Computed values

| crystal | space group | system | theory | remark | result |
|---|---|---|---|---|---|
| K2SnF4 | No. 43 | - | r2SCAN | - | E_form -2.71 eV per atom |
| La2GdMg3Pt2Au | Amm2 | - | r2SCAN | - | magnitude of the Gd spin magnetic moment with spin-orbit coupling 7.12 μB |
| Co2Pt | No. 12 | - | HSE06 | - | computed VBM–CBM gap 0.00 eV |
| Ni2GaAl4 | No. 166 | - | r2SCAN | - | 450 nm reflectance 43 %; 550 nm reflectance 45 %; 633 nm reflectance 61 %; 650 nm reflectance 65 % |
| Ba12SrAu7 | R-3 | - | r2SCAN | - | DOS at E_F with SOC 0.77 per eV per atom |
| Sc6GaSi2 | No. 71 | - | r2SCAN | metallic, and in good metals electrons carry most of the heat | K/μ 1.54; compressional wave velocity 6.52 km s⁻¹; shear sound velocity 3.85 km s⁻¹; v_m 4.26 km s⁻¹; Debye temperature T_D 464 K; minimal lattice thermal conductivity (k_min) 1.1 W/m-K |
| GaAlSb2 | No. 160 | +2.4% (0001) biaxial strain, out-of-plane dimension fixed | PBEsol | - | computed VBM–CBM gap 0.00 eV |
| La2Y3Ga4 | No. 14 | - | r2SCAN | - | average La Bader charge 1.33 e; average Y Bader charge 1.51 e; average Ga Bader charge -1.79 e |